Simulation summary

When a vacant carbon site in ScAl3C3 (P6_3/mmc) (site 4f at 1/3 2/3 0.09) is calculated with r2SCAN with HSE06 band edges (remark: further charges may be stable), the transition level above valence band (+2/+1) is 0.74 eV, the transition level below conduction band (+2/+1) is 0.01 eV, the transition level above valence band (+1/0) is 0.74 eV and the transition level below conduction band (+1/0) is 0.00 eV.

When a carbon dopant on a nitrogen site in wurtzite boron nitride is calculated with HSE06 hybrid DFT, the transition level above valence band (0/-1) is 0.88 eV and the transition level below conduction band (0/-1) is 5.65 eV.

We ran DD-RSH-CAM on an indium dopant on a zinc site in 6H-zinc sulphide (site 2b at 1/3 2/3 0.17) (remark: further charges may be stable) and found that its transition level above valence band (+1/-1) is 3.72 eV and its transition level below conduction band (+1/-1) is 0.39 eV.

We ran r2SCAN with HSE06 band edges on Bi vacancy in Bi6Ti3TeO18 (P1) (site 1a at 0.28 0.48 0.61) and found that its transition level above valence band (+1/0) is 0.70 eV and its transition level below conduction band (+1/0) is 3.05 eV.

When a magnesium antisite on the strontium site in Sr2MgTeO6 (C2/m) is calculated with r2SCAN with HSE06 band edges, the transition level above valence band (+1/0) is 0.76 eV, the transition level below conduction band (+1/0) is 3.82 eV, the transition level above valence band (0/-2) is 4.44 eV and the transition level below conduction band (0/-2) is 0.14 eV.

We ran HSE06 hybrid DFT on a vacant oxygen site in BaWTeO5F2 (P2_1/c) (site 4e at 0.29 0.51 0.41) (remark: further charges may be stable) and found that its transition level above valence band (+2/0) is 2.61 eV and its transition level below conduction band (+2/0) is 1.92 eV.

When N on Se's site in CsTmZnSe3 (Cmcm) (site 4c at 0 0.95 0.25) is calculated with HSE06 hybrid DFT (remark: further charges may be stable; 4f levels left out), the transition level above valence band (0/-1) is 0.30 eV and the transition level below conduction band (0/-1) is 2.76 eV.

When an arsenic interstitial in Al7BN8 (Cm) is calculated with HSE06 hybrid DFT, the transition level above valence band (+1/0) is 2.77 eV, the transition level below conduction band (+1/0) is 2.29 eV, the transition level above valence band (0/-1) is 3.11 eV, the transition level below conduction band (0/-1) is 1.95 eV, the transition level above valence band (-1/-2) is 4.32 eV and the transition level below conduction band (-1/-2) is 0.74 eV.

We ran HSE06 hybrid DFT on a carbon interstitial in Ti33.33O66.67 glass (mean over sites) (remark: this method failed its lab check; a learned potential made the glass; the carrier often lies away from the defect) and found that its transition level above valence band (+4/+3) is 3.34 eV and its transition level below conduction band (+4/+3) is 0.90 eV.

When a vacant phosphorus site in BaCaZnP2 (Cmc2_1) (site 4a at 0 0.45 0.51) is calculated with DD-RSH-CAM (remark: further charges may be stable), the transition level above valence band (+2/+1) is 0.53 eV, the transition level below conduction band (+2/+1) is 0.74 eV, the transition level above valence band (+1/0) is 1.25 eV and the transition level below conduction band (+1/0) is 0.02 eV.

We ran HSE06 hybrid DFT on an aluminum dopant on a tin site in Ba6SnNb4O18 (R-3m) and found that its transition level above valence band (+2/+1) is 0.33 eV, its transition level below conduction band (+2/+1) is 4.44 eV, its transition level above valence band (+1/-1) is 1.00 eV and its transition level below conduction band (+1/-1) is 3.77 eV.

When a carbon dopant on a gallium site in RuGa3 (P4_2/mnm) (site 4c at 0 0.5 0) is calculated with r2SCAN with HSE06 band edges (remark: further charges may be stable), the transition level above valence band (+1/0) is 0.79 eV and the transition level below conduction band (+1/0) is 0.01 eV.

When interstitial aluminum in Al40O60 glass (mean over sites) is calculated with r2SCAN meta-GGA (remark: the same calculation in HSE06 failed its lab check; a learned potential made the glass), the transition level above valence band (+3/+2) is 2.82 eV, the transition level above valence band (+2/+1) is 2.59 eV and the transition level above valence band (+3/+1) is 2.71 eV.

We ran HSE06 hybrid DFT on Mn on Y's site in Gd2S3-type Y2O3 (Pnma) (site 4c at 0.26 0.25 0.95) and found that its transition level above valence band (+2/+1) is 0.52 eV, its transition level below conduction band (+2/+1) is 3.75 eV, its transition level above valence band (+1/0) is 1.36 eV, its transition level below conduction band (+1/0) is 2.92 eV, its transition level above valence band (0/-1) is 1.85 eV and its transition level below conduction band (0/-1) is 2.43 eV.

When a nitrogen dopant on a sulfur site in cesium tetrathioarsenate (Cs3AsS4) (Pnma) (site 4c at 0.21 0.25 0.75) is calculated with HSE06 hybrid DFT, the transition level above valence band (+2/+1) is 0.27 eV, the transition level below conduction band (+2/+1) is 3.21 eV, the transition level above valence band (+1/0) is 1.07 eV, the transition level below conduction band (+1/0) is 2.40 eV, the transition level above valence band (0/-1) is 2.22 eV and the transition level below conduction band (0/-1) is 1.25 eV.

We ran HSE06 hybrid DFT on Sn on Si's site next to Zn on Si's site in diamond cubic Si (Fd-3m) (remark: at or just beyond a band edge in HSE06) and found that its transition level above valence band (+1/0) is 0.00 eV and its transition level below conduction band (+1/0) is 1.14 eV.

When a cerium dopant on a germanium site in β-germanium(IV) nitride is calculated with HSE06 hybrid DFT, the transition level above valence band (+1/0) is 0.36 eV, the transition level below conduction band (+1/0) is 3.34 eV, the transition level above valence band (0/-1) is 3.10 eV and the transition level below conduction band (0/-1) is 0.60 eV.

We ran PBE0 on a carbon dopant on an oxygen site in monoclinic hafnia and found that its transition level above valence band (+4/+3) is 3.00 eV, its transition level above valence band (+3/+1) is 3.25 eV and its transition level above valence band (+1/-2) is 3.36 eV.

We ran HSE06 hybrid DFT on a nitrogen dopant on a sulfur site in Cu2HfTe2S (C2/m) and found that its transition level above valence band (0/-1) is 0.02 eV and its transition level below conduction band (0/-1) is 0.38 eV.

When a lithium dopant on a calcium site in Ca4SiN4 (P2_1/c) (site 4e at 0.35 0.65 0.23) is calculated with DD-RSH-CAM, the transition level above valence band (0/-1) is 1.08 eV and the transition level below conduction band (0/-1) is 1.85 eV.

We ran r2SCAN+rVV10 with HSE06 band edges on a fluorine dopant on a tellurium site in ScSbTe3 (Pnma) (site 4c at 0.49 0.25 0.62) and found that its transition level above valence band (+1/-1) is 0.81 eV and its transition level below conduction band (+1/-1) is 0.35 eV.

When a nitrogen dopant on a tellurium site in Ag2ZnSiTe4 (I-4) is calculated with r2SCAN+rVV10 with HSE06 band edges, the transition level above valence band (0/-1) is 0.04 eV and the transition level below conduction band (0/-1) is 1.51 eV.

When interstitial nitrogen next to a germanium dopant on a gallium site in wurtzite gallium(III) nitride is calculated with HSE06 hybrid DFT, the transition level above valence band (+2/+1) is 1.15 eV, the transition level below conduction band (+2/+1) is 2.05 eV, the transition level above valence band (+1/0) is 1.81 eV and the transition level below conduction band (+1/0) is 1.39 eV.

When Mg on Sn's site in MgHgSn2As4 (I-4) (site 2d at 0 0.5 0.75) is calculated with r2SCAN+rVV10 with HSE06 band edges (remark: further charges may be stable), the transition level above valence band (0/-2) is 0.19 eV and the transition level below conduction band (0/-2) is 0.27 eV.

We ran DD-RSH-CAM on a hydrogen interstitial in Sc2GeTe4 (C2/m) and found that its transition level above valence band (+1/-1) is 0.29 eV and its transition level below conduction band (+1/-1) is 0.47 eV.

When a potassium dopant on a zinc site in indium gallium zinc oxide (ZnInGaO4) (R3m) is calculated with DD-RSH-CAM (remark: further charges may be stable), the transition level above valence band (0/-1) is 2.05 eV and the transition level below conduction band (0/-1) is 2.42 eV.

We ran r2SCAN with HSE06 band edges on an arsenic dopant on a tellurium site in IrSbTe (P2_13) and found that its transition level above valence band (0/-1) is 0.01 eV and its transition level below conduction band (0/-1) is 1.25 eV.

We ran DD-RSH-CAM on C on O's site in In2O3 (Pbcn) (site 8d at 0.15 0.39 0.4) (remark: further charges may be stable) and found that its transition level above valence band (+1/0) is 3.35 eV and its transition level below conduction band (+1/0) is 0.01 eV.

When a vacant oxygen site in calcium metavanadate (CaV2O6) (C2/m) (site 4i at 0.09 0 0.73) is calculated with DD-RSH-CAM (remark: further charges may be stable), the transition level above valence band (+2/+1) is 2.09 eV and the transition level below conduction band (+2/+1) is 4.32 eV.

When C on O's site in γ-Y2Si2O7 (P21/c) (site 2a at 0 0 0) is calculated with HSE06 hybrid DFT (remark: further charges may be stable), the transition level above valence band (+4/0) is 2.34 eV, the transition level below conduction band (+4/0) is 4.39 eV, the transition level above valence band (0/-1) is 3.80 eV, the transition level below conduction band (0/-1) is 2.92 eV, the transition level above valence band (-1/-2) is 4.69 eV and the transition level below conduction band (-1/-2) is 2.03 eV.

When N on O's site in Ba4AgAuO6 (Cmcm) (site 8e at 0.15 0 0) is calculated with r2SCAN with HSE06 band edges, the transition level above valence band (+2/+1) is 0.38 eV, the transition level below conduction band (+2/+1) is 2.68 eV, the transition level below conduction band (+1/0) is 2.52 eV, the transition level above valence band (0/-1) is 1.47 eV and the transition level below conduction band (0/-1) is 1.59 eV.

When a vacant beryllium site in LiBeP (P4/nmm) is calculated with HSE06 hybrid DFT, the transition level above valence band (0/-2) is 0.22 eV and the transition level below conduction band (0/-2) is 1.55 eV.